potassium barium lanthanum fluoride KBa$_{2}$LaF$_{8}$ in I-4m2 by DFT (r2SCAN) -> energy spacing of the two uppermost valence bands 0.00 eV
barium gallium nitride Ba$_{3}$Ga$_{3}$N$_{5}$ in C2/c by DFT (r2SCAN) -> energy spacing of the two uppermost valence bands 0.00 eV
nickel aluminum silicide Ni$_{12}$Al$_{3}$Si in P4/mmm by DFT (r2SCAN) -> enthalpy of formation -0.43 eV/atom
SrCl$_{2}$O$_{4}$ in Ccce by hybrid DFT (HSE06) -> calculated bandgap 4.05 eV
bazirite (ZrBaSi$_{3}$O$_{9}$), $\mathrm{Vac_{O}}^{0}$, 6k position, fractional coordinates 0.42, 0.28, 0.25, O-rich chemical potentials by DFT (r2SCAN) -> formation energy before geometry optimization 6.58 eV, Δμ$_{tot}$ 0.0 μB
lanthanum silver telluride LaAgTe$_{2}$ in P2$_{1}$/c by r2SCAN+rVV10 -> ∂E$_{g}$/∂p -45.5 meV/GPa, calculated hydrostatic deformation potential of the gap (dE_g/dlnV) 2.05 eV, calculated dE_g^dir/d ln V 2.05 eV, K 45.0 GPa
copper platinum oxide Cu$_{2}$PtO$_{5}$ in C2/c by DFT (r2SCAN) -> 44 component of the elastic stiffness tensor in Voigt notation 82.6 GPa, 55 component of the elastic stiffness tensor in Voigt notation 85.2 GPa, 66 component of the elastic stiffness tensor in Voigt notation 62.1 GPa, 15 component of the elastic stiffness tensor in Voigt notation 34.1 GPa, 25 component of the elastic stiffness tensor in Voigt notation -2.5 GPa, 35 component of the elastic stiffness tensor in Voigt notation -17.4 GPa
intermetallic Hf$_{3}$IrZn$_{2}$ in P-3m1 by DFT (r2SCAN) -> real part of the dielectric constant at a wavelength of 633 nm -0.70, imaginary part of the relative permittivity at 633 nm 22